formula; symmetry; case; functional; remark; result
Rb2K2HgSb2; R-3m; -; r²SCAN+rVV10; -; volume 45 Å³ per atom
ZrIn2; I41/amd; -; r2SCAN; -; "highest phonon frequency 201 cm-1; mean phonon frequency 125 cm-1; Debye temperature of the mean phonon frequency 240 K; widest phonon gap 0 cm-1; zero point energy 23.3 meV/atom; isochoric specific heat at 298 K 0.226 J/(g K)"
La2Si4CN6; Pnma; -; r2SCAN; -; "energy above hull 0.0 meV/atom; cohesive energy 6.20 eV/atom; density 5.00 g/cm³"
Sb4Se2S3; C2/c; -; HSEsol; doubtful; extinction coefficient at 589 nm 0.688
cubic Y2O3; Ia-3; vacancy of O next to a vacancy of Y; r2SCAN; -; "lowest energy found relative to the nearest pair (charge -1, 4.97 Å apart) 1.48 eV; lowest energy found relative to the nearest pair (charge -1, 5.23 Å apart) 1.07 eV"
MAX-phase Ta2GaC; -; -; PBEsol; -; volume 14 Å³ per atom
Ca2AuGa7; P4mm; -; r2SCAN; -; resistivity times mean free path along worst axis 105 ×10⁻¹⁶ Ω m²
Al5Se8; F-43m; -; r2SCAN; -; states at the Fermi level 0.61 per eV per atom
wurtzite-stannite Cu2FeSiSe4; -; -; r2SCAN; -; "shear modulus 28 GPa; Young's modulus 73 GPa"
KInS2; I-4m2; -; PBEsol; -; "lowest optical phonon at the zone centre (negative if imaginary) 76.57 cm⁻¹; mean electronic relative permittivity 4.993; long-wavelength refractive index (mean over directions) 2.235"
Hf2RhPd; C2/m; -; r2SCAN; -; "interband ε2 (3 eV) 13; interband ε2 (5 eV) 13"
TlF; Pbcm; electrons; r²SCAN + SOC; -; "Seebeck coefficient at 600 K (doping 1e+18 per cm³) -590 μV/K; Seebeck coefficient at 600 K (doping 1e+19 per cm³) -392 μV/K; Seebeck coefficient at 600 K (doping 1e+20 per cm³) -204 μV/K; Seebeck coefficient at 600 K (doping 1e+21 per cm³) -62 μV/K"
Na3UO4; I4/mmm; -; r²SCAN+U; -; "nearest neighbours (U–O) 1.99 Å; nearest neighbours (Na–O) 2.32 Å"
LiHfRhGe; F-43m; -; MACE-MPA-0 (machine-learned potential); -; formation energy -0.7 eV per atom
VPd3Cu2; P4/mmm; -; r2SCAN; -; largest spin moment within a sphere 1.71 μB
Zr2Ta2Rh; I4/mmm; -; r2SCAN; -; "unscreened plasma energy of free electrons 4.54 eV; least unscreened plasma energy over polarisations 3.00 eV; lowest plasmon 19.41 eV; plasmonic quality −ε1/ε2 at 633 nm 0.17; sunlight absorbed by an opaque piece 36 %; daylight through a 10 nm film 20 %"
Nb2SbO7F; Cmmm; holes; r²SCAN + SOC; -; "Seebeck coefficient at 300 K (doping 1e+18 per cm³) 687 μV/K; Seebeck coefficient at 300 K (doping 1e+19 per cm³) 488 μV/K; Seebeck coefficient at 300 K (doping 1e+20 per cm³) 292 μV/K; Seebeck coefficient at 300 K (doping 1e+21 per cm³) 109 μV/K"
Pd5Cu2Sn; I4/mmm; -; r2SCAN; -; states at Fermi level with spin-orbit coupling 0.39 per eV per atom
Rh5Ir7; C2/m; -; r2SCAN; -; "unscreened plasma energy of free electrons 6.75 eV; least unscreened plasma energy over polarisations 6.01 eV; plasmonic quality −ε1/ε2 at 633 nm 0.93; sunlight absorbed by an opaque piece 20 %; daylight through a 10 nm film 10 %; width of hyperbolic range 0.00 eV"
Y2ZnS4 thiospinel; -; electrons; r²SCAN + SOC; -; "Seebeck coefficient at 900 K (doping 1e+18 per cm³) -470 μV/K; Seebeck coefficient at 900 K (doping 1e+19 per cm³) -280 μV/K; Seebeck coefficient at 900 K (doping 1e+20 per cm³) -115 μV/K"
ZrNiIn; P-62m; -; r2SCAN; -; states at the Fermi level 0.32 per eV per atom
TbAgTe2; P-421m; -; HSE06; -; volume 30 Å³ per atom
LiTaO3; R3c; H migration by the interstitial mechanism, rhombohedral, charge +1; HSE06; -; migration barrier (along [1 -1 -1]) 0.54 eV
Hf5Ge3N; P63/mcm; -; r2SCAN; -; "quadrupole coupling size (N) 0.684 MHz; highest NQR line (N) 0.513 MHz"